Calculated properties

C15 NbCr2 in Fd-3m, -1.2% uniaxial strain along [110] by PET-OMat-S (machine-learned potential) (remark: without LO-TO splitting) → highest Γ-point phonon frequency 393 cm-1
In0.6875Al0.3125As0.4375P0.5625/In0.5625Al0.4375As on In0.875Al0.125P(110) by HSE06 + spin-orbit coupling → CBO (second layer relative to the first layer) -0.0404 eV, VBO (first layer relative to the second layer) -0.215 eV, computed bandgap of the first layer 1.59 eV, computed bandgap of the second layer 1.33 eV
triclinic C9H10ClNO5S in P-1 by r²SCAN+rVV10 → energy offset between the first and second valence bands 0.02 eV
orthorhombic CaPdF5 in Immm by r²SCAN and HSE06 → ν of the strongest IR band 559 cm-1, integrated IR intensity (strongest peak) 712 km/mol, total integrated IR intensity 2328 km/mol, maximum polar LO phonon wavenumber 678 cm-1
InScGe2O7 in C2/m by revPBE0 → computed bandgap 5.56 eV
trigonal CoS2O6F2 in P-3 by r²SCAN+U+rVV10 → mass-specific isochoric heat capacity at 298 K 0.695 J/(g K)
rhombohedral Hf2CS in R3m by PBEsol (remark: doubtful) → ωp ∥ c 1.335 eV, out-of-plane (c-axis) ρλ product 127.0 10⁻¹⁶ Ω m²
monoclinic BaCuGaP2 in C2/m by r²SCAN shifted to the HSE06 gap → refractive index at 589 nm for light polarized along b 3.57, index of refraction at 589 nm almost perpendicular to the ab-plane 3.97, principal refractive index at 589 nm (5° from a) 4.33
tetragonal Er2Re3Si5 in P4/mnc by r²SCAN → ⟨V_Bader⟩(Er) 14.9 Å3, ⟨V_Bader⟩(Re) 19.4 Å3, ⟨V_Bader⟩(Si) 15.0 Å3
tetragonal Cs4LiNp3O12 in I4/mmm by r²SCAN+U → convex hull distance ΔE_hull 53 meV atom⁻¹, calculated density 6.99 g/cm^3
orthorhombic Ba2MnHfTe5 in Cmc21 by r²SCAN → Néel temperature 20 K, TMF 107 K, paramagnetic Curie–Weiss temperature -105 K, spin-wave bandwidth 12 meV, fastest spin-wave speed 7.7 km s⁻¹
monoclinic MoSbOF9 in P21/c by r²SCAN+rVV10 → convex hull distance ΔE_hull 0.0 meV atom⁻¹, crystal binding energy relative to isolated atoms 4.18 eV/atom, calculated density 3.96 g/cm^3, spin-orbit-corrected formation energy per atom -2.540 eV/atom